DFT results

According to r²SCAN, TiNi3-type ThPd3 has an imaginary part of the interband dielectric function at 0.5 eV of 12, an imaginary part of the interband dielectric function at 0.75 eV of 13, an imaginary part of the interband dielectric function at 1 eV of 10, an imaginary part of the interband dielectric function at 1.25 eV of 9.8, an imaginary part of the interband dielectric function at 1.5 eV of 13 and an imaginary part of the interband dielectric function at 2 eV of 17.
At the r²SCAN level, Ag2Au3Zn2 in C2/m, No. 12 shows an imaginary part of the interband dielectric function at 0.5 eV of 79, an imaginary part of the interband dielectric function at 0.75 eV of 60, an imaginary part of the interband dielectric function at 1 eV of 31, an imaginary part of the interband dielectric function at 1.25 eV of 18, an imaginary part of the interband dielectric function at 1.5 eV of 11 and an imaginary part of the interband dielectric function at 2 eV of 5.7.
At the r²SCAN level, V4Ru5Pd in P4/mmm, No. 123 shows an imaginary part of the interband dielectric function at 0.5 eV of 84, an imaginary part of the interband dielectric function at 0.75 eV of 64, an imaginary part of the interband dielectric function at 1 eV of 59, an imaginary part of the interband dielectric function at 1.25 eV of 49, an imaginary part of the interband dielectric function at 1.5 eV of 46 and an imaginary part of the interband dielectric function at 2 eV of 42.
At the r²SCAN level, MgCoNiSn in F-43m shows an imaginary part of the interband dielectric function at 0.5 eV of 15, an imaginary part of the interband dielectric function at 0.75 eV of 11, an imaginary part of the interband dielectric function at 1 eV of 5.8, an imaginary part of the interband dielectric function at 1.25 eV of 8.1, an imaginary part of the interband dielectric function at 1.5 eV of 11 and an imaginary part of the interband dielectric function at 2 eV of 14.
At the r²SCAN level, Ba2Mg4Sn3Bi in P-4m2, No. 115 shows an imaginary part of the interband dielectric function at 3 eV of 19 and an imaginary part of the interband dielectric function at 5 eV of 5.1.
At the r²SCAN level, Ca2TlN in Cmcm, No. 63 shows an imaginary part of the interband dielectric function at 3 eV of 11 and an imaginary part of the interband dielectric function at 5 eV of 4.2.
According to r²SCAN, CsV2OS2 in P4/mmm has an imaginary part of the interband dielectric function at 3 eV of 3.8 and an imaginary part of the interband dielectric function at 5 eV of 6.2.
According to r2SCAN+U, Sr4CuFe3O12 in Im-3m, No. 229 has an imaginary part of the interband dielectric function at 3 eV of 8.8 and an imaginary part of the interband dielectric function at 5 eV of 1.7.